Compound	Symmetry	Functional	Result
Sc3NiIr2	Cmmm	DFT (r2SCAN)	energy above hull 16 meV/atom; cohesive energy 6.07 eV/atom; states at Fermi level 0.42 per eV per atom; unenhanced Sommerfeld coefficient 6.00 mJ/(mol K²); density 9.80 g/cm³; formation energy with spin-orbit coupling -0.895 eV/atom
monoclinic V3Mo7	C2/m, No. 12	DFT (r2SCAN)	energy above hull 7 meV/atom; cohesive energy 5.46 eV/atom; states at Fermi level 0.47 per eV per atom; unenhanced Sommerfeld coefficient 11.0 mJ/(mol K²); density 9.21 g/cm³
Rh2Be7	Cmcm	DFT (r2SCAN)	energy above hull 0.0 meV/atom; cohesive energy 4.63 eV/atom; states at Fermi level 0.31 per eV per atom; unenhanced Sommerfeld coefficient 6.66 mJ/(mol K²); density 5.59 g/cm³
Ca2Au2InGa3	Cm	DFT (r2SCAN)	energy above hull 16 meV/atom; cohesive energy 3.37 eV/atom; states at Fermi level 0.27 per eV per atom; unenhanced Sommerfeld coefficient 5.04 mJ/(mol K²); density 8.05 g/cm³; formation energy with spin-orbit coupling -0.640 eV/atom